Calculated properties

Crystal & Symmetry & Case & Theory & Result \\
\hline
OsGaO$_{4}$ & P2$_{1}$/c & +1% biaxial strain in the (100) plane & DFT-PBEsol & density of states within about 0.4 eV of the Fermi level 0.564 states/eV per atom; energy relative to the unstrained cell 2.502 meV/atom; mean in-plane stress, positive in tension 4.021 GPa \\
V$_{8}$Ru & I4/mmm & - & r2SCAN-L & density of states within about 0.4 eV of the Fermi level 1.247 states/eV per atom \\
Y$_{2}$CuO$_{4}$ & Cmce & - & DFT-r2SCAN & density of states within about 0.4 eV of the Fermi level 0.135 states/eV per atom \\
Y$_{3}$Pd$_{2}$Zn & P4/mmm & point defect $\mathrm{Li_{Pd}}$, 1 in 8 & DFT-PBEsol & density of states within about 0.4 eV of the Fermi level 0.703 states/eV per atom \\
Co$_{2}$Pt$_{4}$Ni$_{3}$ & C2/m & - & DFT-PBEsol & density of states within about 0.4 eV of the Fermi level 1.292 states/eV per atom; spin polarisation near the Fermi level -46.43 %; largest spin moment on one atom 1.892 μB \\
W$_{2}$MoTiTe$_{8}$ & P3m1 & - & PBEsol+SOC & density of states within about 0.4 eV of the Fermi level 0.315 states/eV per atom \\
W6IrCo & Pm-3 & neutral Ir-on-W antisite, 32-atom cell & DFT-r2SCAN & density of states within about 0.4 eV of the Fermi level 0.840 states/eV per atom; spin polarisation near the Fermi level -7.55 %; net spin moment of the cell 9.968 μB; largest spin moment on one atom 1.739 μB \\
Mo3GaC2 & P63/mmc & on the lattice of V3GaC2 & DFT-PBEsol & density of states within about 0.4 eV of the Fermi level 0.633 states/eV per atom \\